{"formula": "spinel Fe2ZnO4", "case": "(1 1 0) face, outermost layer a half layer of O, subsurface a half layer of Fe, a half layer of O and ZnFeO2", "xc": "r²SCAN+U", "specific surface energy [J/m2]": 1.6}
{"formula": "CdTm2S4 thiospinel", "xc": "revPBE+D3", "mean atomic volume [Å3/atom]": 24}